{"formula": "Ca5Rh2Sn", "sg": "I4/mcm, no. 140", "xc": "DFT-r2SCAN", "absorption of a small sphere in water (400 to 700 nm) [μm²/μm³]": 20, "absorption of a small sphere in water (700 to 1350 nm) [μm²/μm³]": 5.7}
{"formula": "Sc6Ge2P3Se", "sg": "C2/m, no. 12", "xc": "DFT-r2SCAN", "absorption of a small sphere in water (400 to 700 nm) [μm²/μm³]": 14, "absorption of a small sphere in water (700 to 1350 nm) [μm²/μm³]": 8.1}
{"formula": "SrZnC", "sg": "C2/m, no. 12", "xc": "DFT-r2SCAN", "absorption of a small sphere in water (400 to 700 nm) [μm²/μm³]": 49, "absorption of a small sphere in water (700 to 1350 nm) [μm²/μm³]": 8.0}
{"formula": "AgZnIn4", "sg": "P4/mmm, no. 123", "xc": "DFT-r2SCAN", "absorption of a small sphere in water (400 to 700 nm) [μm²/μm³]": 8.1, "absorption of a small sphere in water (700 to 1350 nm) [μm²/μm³]": 2.1}
{"formula": "MnFe2SnN", "sg": "P4/mmm, no. 123", "xc": "DFT-r2SCAN", "absorption of a small sphere in water (400 to 700 nm) [μm²/μm³]": 15, "absorption of a small sphere in water (700 to 1350 nm) [μm²/μm³]": 4.9}
{"formula": "LaCu5Si3", "sg": "Cmcm, no. 63", "xc": "DFT-r2SCAN", "absorption of a small sphere in water (400 to 700 nm) [μm²/μm³]": 18, "absorption of a small sphere in water (700 to 1350 nm) [μm²/μm³]": 5.0}
{"formula": "Ag4Al", "sg": "P2_13, no. 198", "xc": "DFT-r2SCAN", "absorption of a small sphere in water (400 to 700 nm) [μm²/μm³]": 14, "absorption of a small sphere in water (700 to 1350 nm) [μm²/μm³]": 3.3}
{"formula": "TiVGeC", "sg": "P63mc", "xc": "DFT-r2SCAN", "absorption of a small sphere in water (400 to 700 nm) [μm²/μm³]": 13, "absorption of a small sphere in water (700 to 1350 nm) [μm²/μm³]": 6.1}
{"formula": "Y3RhIr2Al2Sn", "sg": "Amm2, no. 38", "xc": "DFT-r2SCAN", "absorption of a small sphere in water (400 to 700 nm) [μm²/μm³]": 14, "absorption of a small sphere in water (700 to 1350 nm) [μm²/μm³]": 5.9}
{"formula": "Sc4Ni2RhGa", "sg": "R-3m, no. 166", "xc": "DFT-r2SCAN", "absorption of a small sphere in water (400 to 700 nm) [μm²/μm³]": 18, "absorption of a small sphere in water (700 to 1350 nm) [μm²/μm³]": 9.1}
{"formula": "Zr3RuIr2Ga3", "sg": "P-62m, no. 189", "xc": "DFT-r2SCAN", "absorption of a small sphere in water (400 to 700 nm) [μm²/μm³]": 8.0, "absorption of a small sphere in water (700 to 1350 nm) [μm²/μm³]": 6.2}
{"formula": "Rh2NiSn", "sg": "I4/mmm", "xc": "DFT-r2SCAN", "absorption of a small sphere in water (400 to 700 nm) [μm²/μm³]": 15, "absorption of a small sphere in water (700 to 1350 nm) [μm²/μm³]": 4.7}
{"formula": "NiRuP", "sg": "F-43m, no. 216", "xc": "DFT-r2SCAN", "absorption of a small sphere in water (400 to 700 nm) [μm²/μm³]": 20, "absorption of a small sphere in water (700 to 1350 nm) [μm²/μm³]": 4.9}
{"formula": "Y3Ga12Al", "sg": "P4/mmm, no. 123", "xc": "DFT-r2SCAN", "absorption of a small sphere in water (400 to 700 nm) [μm²/μm³]": 7.6, "absorption of a small sphere in water (700 to 1350 nm) [μm²/μm³]": 1.9}
{"formula": "TiOsSi", "sg": "Ima2, no. 46", "xc": "DFT-r2SCAN", "absorption of a small sphere in water (400 to 700 nm) [μm²/μm³]": 8.6, "absorption of a small sphere in water (700 to 1350 nm) [μm²/μm³]": 3.4}
{"formula": "Hf3ZrAu2", "sg": "P4mm", "xc": "DFT-r2SCAN", "absorption of a small sphere in water (400 to 700 nm) [μm²/μm³]": 13, "absorption of a small sphere in water (700 to 1350 nm) [μm²/μm³]": 4.9}
{"formula": "LaTcRhSi2", "sg": "I-4m2, no. 119", "xc": "DFT-r2SCAN", "absorption of a small sphere in water (400 to 700 nm) [μm²/μm³]": 16, "absorption of a small sphere in water (700 to 1350 nm) [μm²/μm³]": 6.5}
{"formula": "Ba2Pt4SnAs3", "sg": "P-4m2, no. 115", "xc": "DFT-r2SCAN", "absorption of a small sphere in water (400 to 700 nm) [μm²/μm³]": 23, "absorption of a small sphere in water (700 to 1350 nm) [μm²/μm³]": 7.6}
{"formula": "Sr2HgBiP", "sg": "P2_1/m, no. 11", "xc": "r2SCAN+rVV10", "absorption of a small sphere in water (400 to 700 nm) [μm²/μm³]": 13, "absorption of a small sphere in water (700 to 1350 nm) [μm²/μm³]": 1.6}
{"formula": "TiCoP", "sg": "Pnma, no. 62", "xc": "DFT-r2SCAN", "absorption of a small sphere in water (400 to 700 nm) [μm²/μm³]": 12, "absorption of a small sphere in water (700 to 1350 nm) [μm²/μm³]": 3.4}
{"formula": "ScPtAl4", "sg": "Cmcm", "xc": "DFT-r2SCAN", "absorption of a small sphere in water (400 to 700 nm) [μm²/μm³]": 12, "absorption of a small sphere in water (700 to 1350 nm) [μm²/μm³]": 4.0}
{"formula": "CaMg3Ni", "sg": "Cmmm, no. 65", "xc": "DFT-r2SCAN", "absorption of a small sphere in water (400 to 700 nm) [μm²/μm³]": 21, "absorption of a small sphere in water (700 to 1350 nm) [μm²/μm³]": 5.1}
{"formula": "SrRhPtAl5", "sg": "Imm2, no. 44", "xc": "DFT-r2SCAN", "absorption of a small sphere in water (400 to 700 nm) [μm²/μm³]": 22, "absorption of a small sphere in water (700 to 1350 nm) [μm²/μm³]": 4.9}
{"formula": "Y4Sb2AsS", "sg": "P2/m, no. 10", "xc": "r2SCAN+rVV10", "absorption of a small sphere in water (400 to 700 nm) [μm²/μm³]": 12, "absorption of a small sphere in water (700 to 1350 nm) [μm²/μm³]": 7.1}
{"formula": "CaCu4Ag", "sg": "F-43m, no. 216", "xc": "DFT-r2SCAN", "absorption of a small sphere in water (400 to 700 nm) [μm²/μm³]": 23, "absorption of a small sphere in water (700 to 1350 nm) [μm²/μm³]": 3.9}
{"formula": "Sr2IrAu3Ga4", "sg": "P-4m2, no. 115", "xc": "DFT-r2SCAN", "absorption of a small sphere in water (400 to 700 nm) [μm²/μm³]": 24, "absorption of a small sphere in water (700 to 1350 nm) [μm²/μm³]": 4.2}
{"formula": "Sr2Zn3Ga", "sg": "Fmmm, no. 69", "xc": "DFT-r2SCAN", "absorption of a small sphere in water (400 to 700 nm) [μm²/μm³]": 40, "absorption of a small sphere in water (700 to 1350 nm) [μm²/μm³]": 4.7}
{"formula": "GdPdCd", "sg": "P-62m, no. 189", "xc": "DFT-r2SCAN", "absorption of a small sphere in water (400 to 700 nm) [μm²/μm³]": 22, "absorption of a small sphere in water (700 to 1350 nm) [μm²/μm³]": 6.4}
{"formula": "Mg3Rh3In2", "sg": "Pmmm, no. 47", "xc": "DFT-r2SCAN", "absorption of a small sphere in water (400 to 700 nm) [μm²/μm³]": 23, "absorption of a small sphere in water (700 to 1350 nm) [μm²/μm³]": 6.3}
{"formula": "AuAs3Te4", "sg": "I4/mmm, no. 139", "xc": "r2SCAN+rVV10", "absorption of a small sphere in water (400 to 700 nm) [μm²/μm³]": 4.9, "absorption of a small sphere in water (700 to 1350 nm) [μm²/μm³]": 0.98}
{"formula": "NbW5Mo2", "sg": "I4/mmm, no. 139", "xc": "DFT-r2SCAN", "absorption of a small sphere in water (400 to 700 nm) [μm²/μm³]": 10, "absorption of a small sphere in water (700 to 1350 nm) [μm²/μm³]": 4.4}
{"formula": "Sr3Pt3Al", "sg": "Cmcm, no. 63", "xc": "DFT-r2SCAN", "absorption of a small sphere in water (400 to 700 nm) [μm²/μm³]": 28, "absorption of a small sphere in water (700 to 1350 nm) [μm²/μm³]": 7.4}